Computed values

compound & symmetry & system & method & remark & result \\
\hline
non-crystalline Co$_{62}$Si$_{12}$B$_{26}$ & - & - & r²SCAN & a learned potential made the glass & harmonic heat capacity at 100 K 0.219 J/g·K; harmonic heat capacity at 150 K 0.329 J/g·K; harmonic heat capacity at 200 K 0.401 J/g·K; harmonic heat capacity at 250 K 0.449 J/g·K; harmonic heat capacity at room temperature 0.481 J/g·K; harmonic heat capacity at 400 K 0.520 J/g·K \\
ZrZnAl & Imma, no. 74 & - & r²SCAN & - & Curie–Weiss temperature 223 K \\
V3P & Pm-3n & - & PET-MAD-S 1.6 (machine-learned potential) & - & softest optical mode frequency at q = 0 (negative if unstable) 198.0 cm^-1 \\
InB$_3$P$_2$Sb$_2$ & P3m1, no. 156 & - & PBEsol & - & softest optical mode frequency at q = 0 (negative if unstable) 53.06 cm^-1 \\
Cu$_4$Te$_2$SeS & I$\bar{4}$2m, no. 121 & - & r²SCAN & - & plasma frequency ω$_p$ 4.46 eV; rms electron group velocity at E$_F$ 5.19 ×10⁵ m/s; bulk resistivity × electron mean free path 14.2 ×10⁻¹⁶ Ω m²; minimum plasma frequency 3.71 eV; maximum plasma frequency 4.78 eV; product of resistivity and electron mean free path along the most favourable axis 12.6 ×10⁻¹⁶ Ω m² \\
V$_2$O$_3$(SeO$_3$)$_2$ & P2$_1$/c, no. 14 & substitutional N on the O site, site 4e at 0.06 0.54 0.84, in the growth that favours it most & r2SCAN+rVV10 with HSE06 band edges & further charges may be stable & E$_f$(q = +3, E$_F$ = E$_{VBM}$) 0.38 eV; E$_f$(q = +2, E$_F$ = E$_{VBM}$) 0.65 eV; E$_f$(q = +1, E$_F$ = E$_{VBM}$) 2.21 eV; E$_f$(q = 0, E$_F$ = E$_{VBM}$) 4.15 eV; E$_f$(q = -1, E$_F$ = E$_{VBM}$) 6.03 eV \\
Zr$_3$NiGe$_3$ & C2/m, no. 12 & - & r²SCAN & - & plasma frequency ω$_p$ 2.23 eV; rms electron group velocity at E$_F$ 2.55 ×10⁵ m/s; bulk resistivity × electron mean free path 29.1 ×10⁻¹⁶ Ω m²; minimum plasma frequency 2.01 eV; maximum plasma frequency 2.38 eV; product of resistivity and electron mean free path along the most favourable axis 27.1 ×10⁻¹⁶ Ω m² \\
Sm$_2$Ti$_2$O$_5$S$_2$ & I4/mmm, no. 139 & substitutional Tm on the Sm site & r2SCAN with HSE06 band edges & 4f levels left out & (+/0) donor level above the valence band 0.10 eV; (+/0) donor level below the conduction band 1.87 eV \\